## P63/mmc K3As(0001) on Pn-3m Cu2O(111)
r2SCAN+rVV10 with HSE06 band edges results
VBO (K₃As relative to Cu₂O): -0.0974 eV
CBO (K₃As relative to Cu₂O): -1.32 eV

## Ru2Co2Cu in I4mm
PET-OMat-S (machine-learned potential) results
lowest optical-branch frequency at the BZ center (negative for an imaginary mode): 103.0 cm-1